Computed values

r2SCAN gives YSc<sub>3</sub>O<sub>6</sub> (10-1) in P2<sub>1</sub>/m a specific surface energy of 1.5 J m-2. r2SCAN gives La<sub>2</sub>Mn<sub>3</sub>Cu<sub>9</sub>As<sub>7</sub> (10-10) in P-6 a specific surface energy of 0.9 J m-2. r2SCAN predicts that the (110) surface of Co3B in Pnma (ending in CoB over 4 Co) has a specific surface energy of 2.5 J m-2. r2SCAN gives Sc<sub>3</sub>Fe<sub>2</sub>Si<sub>3</sub> (010) in Cmcm (top layer 2 Sc, then 2 Si) a specific surface energy of 1.3 J m-2. r2SCAN gives Mg<sub>3</sub>Hf<sub>2</sub>Ta<sub>2</sub>N<sub>8</sub> (100) in C2/m a specific surface energy of 1.2 J m-2. r2SCAN predicts that NaSrAs (11-20) in P-62m (remark: may be polar) has a specific surface energy of 0.7 J m-2. r2SCAN gives KBiMgIrO<sub>6</sub> (10-17) in R3 (remark: may be polar) a specific surface energy of 0.9 J m-2. r2SCAN predicts that Al<sub>12</sub>Si (100) in Im-3 (top layer 4 Al, then Al<sub>4</sub>Si) has a specific surface energy of 1.0 J m-2.